Calculated properties

1. Ag₂Cs₄AsP (#38): r2SCAN+rVV10 average electron effective mass 0.41 m_0
2. 2H-NiSrO₃, uniaxially strained by -1.5% along [11̄00]: HSE06 hybrid DFT (remark: doubtful) average electron effective mass 1.25 m_0
3. Ti₄Bi₈O₂₁ (#5): r2SCAN meta-GGA average electron effective mass 4.50 m_0
4. UInK₂Br₆ (#12): r2SCAN+U average electron effective mass 1.10 m_0
5. MnCaRb₂Br₆ (#148): r2SCAN+U+rVV10 average electron effective mass 6.50 m_0
6. CsAsTeO6 (P312): r2SCAN meta-GGA average electron effective mass 0.55 m_0
7. In5GaF8 (I-4): r2SCAN meta-GGA average electron effective mass 0.65 m_0
8. Rb₄TeO₅ (#2): r2SCAN, without spin-orbit coupling, over all directions average electron effective mass 0.45 m_0
9. PdCaSb₂O₆ (#146): MN12-L average electron effective mass 0.92 m_0
10. Cu₂Sr₅O₈ (#139): r2SCAN meta-GGA average electron effective mass 0.78 m_0
11. ZnLiSeH (#166): DFT (PBEsol) average electron effective mass 0.46 m_0
12. Hg₃AsI₃ (#6): r2SCAN+rVV10 average electron effective mass 0.09 m_0
13. LaHfSbO6 (P312): r2SCAN meta-GGA average electron effective mass 0.55 m_0
14. Na₂SeO₄ (#63): r2SCAN meta-GGA average electron effective mass 0.56 m_0
15. VNb₃Mn₂O₁₂ (#7): r2SCAN+U average electron effective mass 18.00 m_0
16. K4CdAs2 (R-3m): r2SCAN meta-GGA average electron effective mass 0.26 m_0
17. LiNa₃Se₂ (#115): DFT (PBEsol) average electron effective mass 0.24 m_0
18. KH₂PO₃Se (#8): r2SCAN meta-GGA average electron effective mass 0.44 m_0
19. ZnMgLi₂Cs₂S₄ (#21): r2SCAN meta-GGA (remark: doubtful) average electron effective mass 0.31 m_0
20. SrHOCl (#186), +0.75% biaxial strain parallel to (112̄0): HSE06 hybrid DFT average electron effective mass 0.41 m_0
21. KN₂H₆Cl (#15): r2SCAN+rVV10 average electron effective mass 0.48 m_0
22. C₁₆H₁₁N₃ (#2), at 4 GPa: r2SCAN+D3(BJ) (remark: doubtful: the cell isn't fully relaxed) average electron effective mass 3.51 m_0
23. Na3Sr2SbO6 (C2/m): r2SCAN meta-GGA average electron effective mass 0.41 m_0
24. BaSeCl (#71): r2SCAN meta-GGA average electron effective mass 0.40 m_0
25. TaK₃TeSe₃ (#160): r2SCAN+rVV10 average electron effective mass 1.30 m_0
26. TbCsS₂ (#194): r2SCAN, without spin-orbit coupling, over all directions average electron effective mass 0.51 m_0
27. YLa₂Cs₃Te₆ (#12): r2SCAN+rVV10 average electron effective mass 0.54 m_0
28. SrSmCuSe3 (Cmcm): r2SCAN+rVV10 average electron effective mass 0.62 m_0
29. SrBi2O6 (P-31m), at 2.5 GPa: MS-PBEl average electron effective mass 0.42 m_0
30. Xe (#229), strained +2.4% in shear between [001] and [110]: r2SCAN meta-GGA average electron effective mass 0.46 m_0
31. arsenopyrite-type FeAsSe: r2SCAN meta-GGA average electron effective mass 2.90 m_0
32. NaPSe3 (C2/m): TASK average electron effective mass 1.36 m_0